Simulation summary

Formula  Space group  Functional  Result
Na3Bi2O6  P2/c, monoclinic  DFT (r2SCAN)  unit cell volume (44 atoms) 641.1 Å³
Ti3MoAl2  Cmmm  SevenNet-l3i5 (machine-learned potential)  unit cell volume 193.6 Å³; number of formula units Z 2